compound, space group, experiment, functional, result
CaLa₄Zn₅, P4/mmm, -, r2SCAN meta-GGA, formation energy relative to the convex hull 13 meV atom⁻¹; cohesive energy (E_coh) 2.83 eV atom⁻¹; total DOS at the Fermi energy 0.77 per eV per atom; band value of the electronic specific heat coefficient 18.1 mJ/(mol K²); ρ 5.87 g/cm³
Mo₂Cr₄Al₃C₃, C2/c, -, r2SCAN meta-GGA, formation energy relative to the convex hull 29 meV atom⁻¹; cohesive energy (E_coh) 5.04 eV atom⁻¹; total DOS at the Fermi energy 0.44 per eV per atom; band value of the electronic specific heat coefficient 12.5 mJ/(mol K²); ρ 6.05 g/cm³
La4AsS3, I4/mmm, -, r²SCAN+rVV10, formation energy relative to the convex hull 3 meV atom⁻¹; cohesive energy (E_coh) 5.97 eV atom⁻¹; total DOS at the Fermi energy 0.49 per eV per atom; band value of the electronic specific heat coefficient 9.12 mJ/(mol K²); ρ 5.74 g/cm³
PdAu₃Bi₄, Pmm2, -, r2SCAN meta-GGA, formation energy relative to the convex hull 36 meV atom⁻¹; cohesive energy (E_coh) 3.00 eV atom⁻¹; total DOS at the Fermi energy 0.48 per eV per atom; band value of the electronic specific heat coefficient 8.96 mJ/(mol K²); ρ 13.45 g/cm³; SOC-corrected formation energy 0.004 eV atom⁻¹
RhPdPtSb, P4/nmm, -, r2SCAN meta-GGA, formation energy relative to the convex hull 84 meV atom⁻¹; cohesive energy (E_coh) 4.70 eV atom⁻¹; total DOS at the Fermi energy 0.36 per eV per atom; band value of the electronic specific heat coefficient 3.36 mJ/(mol K²); ρ 13.71 g/cm³; SOC-corrected formation energy -0.240 eV atom⁻¹
Pd3CuSb8, R-3, -, r2SCAN meta-GGA, formation energy relative to the convex hull 32 meV atom⁻¹; cohesive energy (E_coh) 3.27 eV atom⁻¹; total DOS at the Fermi energy 0.34 per eV per atom; band value of the electronic specific heat coefficient 9.7 mJ/(mol K²); ρ 8.17 g/cm³; SOC-corrected formation energy -0.223 eV atom⁻¹
Ni9AlSb2, P4/mmm, -, r2SCAN meta-GGA, formation energy relative to the convex hull 17 meV atom⁻¹; cohesive energy (E_coh) 4.42 eV atom⁻¹; total DOS at the Fermi energy 0.37 per eV per atom; band value of the electronic specific heat coefficient 10.6 mJ/(mol K²); ρ 9.20 g/cm³; SOC-corrected formation energy -0.207 eV atom⁻¹
Ni₅InGa₂, I4/mmm, -, r2SCAN meta-GGA, formation energy relative to the convex hull 80 meV atom⁻¹; cohesive energy (E_coh) 4.14 eV atom⁻¹; total DOS at the Fermi energy 0.56 per eV per atom; band value of the electronic specific heat coefficient 10.56 mJ/(mol K²); ρ 9.27 g/cm³
Ag₃Zn₂Ga₂, C2/m, -, r2SCAN meta-GGA, formation energy relative to the convex hull 51 meV atom⁻¹; cohesive energy (E_coh) 2.45 eV atom⁻¹; total DOS at the Fermi energy 0.29 per eV per atom; band value of the electronic specific heat coefficient 4.76 mJ/(mol K²); ρ 8.66 g/cm³
La₉Ru₄In₅, I4/mmm, -, r2SCAN meta-GGA, formation energy relative to the convex hull 0.0 meV atom⁻¹; cohesive energy (E_coh) 4.56 eV atom⁻¹; total DOS at the Fermi energy 0.69 per eV per atom; band value of the electronic specific heat coefficient 29.3 mJ/(mol K²); ρ 7.47 g/cm³
Sc₈Co₂In, C2/m, -, r2SCAN meta-GGA, formation energy relative to the convex hull 84 meV atom⁻¹; cohesive energy (E_coh) 4.17 eV atom⁻¹; total DOS at the Fermi energy 0.78 per eV per atom; band value of the electronic specific heat coefficient 20.2 mJ/(mol K²); ρ 4.15 g/cm³
thiospinel NiRh₂S₄, -, -, r2SCAN meta-GGA, formation energy relative to the convex hull 0.0 meV atom⁻¹; cohesive energy (E_coh) 4.50 eV atom⁻¹; total DOS at the Fermi energy 0.50 per eV per atom; band value of the electronic specific heat coefficient 8.26 mJ/(mol K²); ρ 5.75 g/cm³
barium iridate (BaIrO3), P6₃mc, "BaIrO3 (3C): Sommerfeld coefficient 6.85 mJ/(mol K²) (low-temperature specific heat); BaIrO3 (9R, C2/m): density 8.84 g/cm³ (crystallographic density)", r2SCAN meta-GGA, formation energy relative to the convex hull 10 meV atom⁻¹; cohesive energy (E_coh) 5.35 eV atom⁻¹; total DOS at the Fermi energy 0.49 per eV per atom; band value of the electronic specific heat coefficient 5.70 mJ/(mol K²); ρ 8.51 g/cm³; SOC-corrected formation energy -1.836 eV atom⁻¹
Eu₃VO₅(OH)₃, P2₁/m, -, r2SCAN meta-GGA, formation energy relative to the convex hull 0.0 meV atom⁻¹; cohesive energy (E_coh) 5.30 eV atom⁻¹; total DOS at the Fermi energy 0.92 per eV per atom; band value of the electronic specific heat coefficient 32.4 mJ/(mol K²); ρ 6.08 g/cm³
Ti₆IrSn, Pm3̄, -, r2SCAN meta-GGA, formation energy relative to the convex hull 36 meV atom⁻¹; cohesive energy (E_coh) 5.25 eV atom⁻¹; total DOS at the Fermi energy 1.08 per eV per atom; band value of the electronic specific heat coefficient 20.32 mJ/(mol K²); ρ 7.46 g/cm³; SOC-corrected formation energy -0.447 eV atom⁻¹
MgPdAuSn, F-43m, -, r2SCAN meta-GGA, formation energy relative to the convex hull 92 meV atom⁻¹; cohesive energy (E_coh) 3.59 eV atom⁻¹; total DOS at the Fermi energy 0.25 per eV per atom; band value of the electronic specific heat coefficient 2.40 mJ/(mol K²); ρ 10.38 g/cm³; SOC-corrected formation energy -0.465 eV atom⁻¹
SrCa₃Rh, Pm, -, r2SCAN meta-GGA, formation energy relative to the convex hull 43 meV atom⁻¹; cohesive energy (E_coh) 2.90 eV atom⁻¹; total DOS at the Fermi energy 0.57 per eV per atom; band value of the electronic specific heat coefficient 6.70 mJ/(mol K²); ρ 2.94 g/cm³
Ca2AgGa12, P4/nbm, -, r2SCAN meta-GGA, formation energy relative to the convex hull 22 meV atom⁻¹; cohesive energy (E_coh) 3.00 eV atom⁻¹; total DOS at the Fermi energy 0.22 per eV per atom; band value of the electronic specific heat coefficient 7.8 mJ/(mol K²); ρ 5.76 g/cm³
InTi4Se8, R-3m, -, r²SCAN+rVV10, formation energy relative to the convex hull 27 meV atom⁻¹; cohesive energy (E_coh) 4.59 eV atom⁻¹; total DOS at the Fermi energy 0.37 per eV per atom; band value of the electronic specific heat coefficient 11.3 mJ/(mol K²); ρ 5.02 g/cm³
Ga3Ge, P63/mmc, -, r2SCAN meta-GGA, formation energy relative to the convex hull 261 meV atom⁻¹; cohesive energy (E_coh) 2.84 eV atom⁻¹; total DOS at the Fermi energy 0.40 per eV per atom; band value of the electronic specific heat coefficient 3.80 mJ/(mol K²); ρ 6.44 g/cm³
HgZnO₂, I4̄2d, -, r2SCAN meta-GGA, formation energy relative to the convex hull 97 meV atom⁻¹; cohesive energy (E_coh) 2.83 eV atom⁻¹; total DOS at the Fermi energy 0.017 per eV per atom; band value of the electronic specific heat coefficient 0.16 mJ/(mol K²); ρ 8.61 g/cm³; SOC-corrected formation energy -0.920 eV atom⁻¹
Sc₄Ir₃Zn, I4/mmm, -, r2SCAN meta-GGA, formation energy relative to the convex hull 15 meV atom⁻¹; cohesive energy (E_coh) 5.82 eV atom⁻¹; total DOS at the Fermi energy 0.39 per eV per atom; band value of the electronic specific heat coefficient 7.36 mJ/(mol K²); ρ 10.08 g/cm³; SOC-corrected formation energy -0.942 eV atom⁻¹
dicalcium silicide (Ca2Si), P6₃/mmc, Ca2Si (Pnma): density 2.12 g/cm³ (X-ray density), r2SCAN meta-GGA, formation energy relative to the convex hull 54 meV atom⁻¹; cohesive energy (E_coh) 3.43 eV atom⁻¹; total DOS at the Fermi energy 0.06 per eV per atom; band value of the electronic specific heat coefficient 0.45 mJ/(mol K²); ρ 2.31 g/cm³
BaLaBiFeO₆, Cm, -, r²SCAN+U, formation energy relative to the convex hull 99 meV atom⁻¹; total DOS at the Fermi energy 0.08 per eV per atom; band value of the electronic specific heat coefficient 1.8 mJ/(mol K²); ρ 7.39 g/cm³; SOC-corrected formation energy -2.319 eV atom⁻¹
CsPtSn₂, Cmcm, -, r2SCAN meta-GGA, formation energy relative to the convex hull 30 meV atom⁻¹; cohesive energy (E_coh) 3.70 eV atom⁻¹; total DOS at the Fermi energy 0.43 per eV per atom; band value of the electronic specific heat coefficient 4.08 mJ/(mol K²); ρ 7.47 g/cm³; SOC-corrected formation energy -0.463 eV atom⁻¹
YPt₃O₆, Cmmm, -, r2SCAN meta-GGA, formation energy relative to the convex hull 107 meV atom⁻¹; cohesive energy (E_coh) 5.20 eV atom⁻¹; total DOS at the Fermi energy 0.29 per eV per atom; band value of the electronic specific heat coefficient 6.7 mJ/(mol K²); ρ 10.41 g/cm³; SOC-corrected formation energy -1.390 eV atom⁻¹
Pd₁₅AuSn₄, P4/mmm, -, r2SCAN meta-GGA, formation energy relative to the convex hull 18 meV atom⁻¹; cohesive energy (E_coh) 4.30 eV atom⁻¹; total DOS at the Fermi energy 0.67 per eV per atom; band value of the electronic specific heat coefficient 31.6 mJ/(mol K²); ρ 11.82 g/cm³; SOC-corrected formation energy -0.400 eV atom⁻¹
RhPt₅, C2/m, -, r2SCAN meta-GGA, formation energy relative to the convex hull 7 meV atom⁻¹; cohesive energy (E_coh) 5.65 eV atom⁻¹; total DOS at the Fermi energy 1.24 per eV per atom; band value of the electronic specific heat coefficient 17.58 mJ/(mol K²); ρ 19.74 g/cm³; SOC-corrected formation energy -0.011 eV atom⁻¹
hafnium diphosphide (HfP2), P4/nmm, HfP2 (Pnma): density 8.165 g/cm³ (X-ray), r2SCAN meta-GGA, formation energy relative to the convex hull 39 meV atom⁻¹; cohesive energy (E_coh) 5.36 eV atom⁻¹; total DOS at the Fermi energy 0.33 per eV per atom; band value of the electronic specific heat coefficient 2.37 mJ/(mol K²); ρ 8.09 g/cm³; SOC-corrected formation energy -0.976 eV atom⁻¹
Ca₂NiAl₃, R3̄m, -, r2SCAN meta-GGA, formation energy relative to the convex hull 85 meV atom⁻¹; cohesive energy (E_coh) 3.61 eV atom⁻¹; total DOS at the Fermi energy 0.50 per eV per atom; band value of the electronic specific heat coefficient 7.08 mJ/(mol K²); ρ 3.14 g/cm³
YNi₄P₂, P4₂/mnm, -, r2SCAN meta-GGA, formation energy relative to the convex hull 9 meV atom⁻¹; cohesive energy (E_coh) 5.07 eV atom⁻¹; total DOS at the Fermi energy 0.72 per eV per atom; band value of the electronic specific heat coefficient 11.90 mJ/(mol K²); ρ 7.19 g/cm³
Y4Ni2InSn4, C2/m, -, r2SCAN meta-GGA, formation energy relative to the convex hull 13 meV atom⁻¹; cohesive energy (E_coh) 4.45 eV atom⁻¹; total DOS at the Fermi energy 0.39 per eV per atom; band value of the electronic specific heat coefficient 10.0 mJ/(mol K²); ρ 6.93 g/cm³; SOC-corrected formation energy -0.706 eV atom⁻¹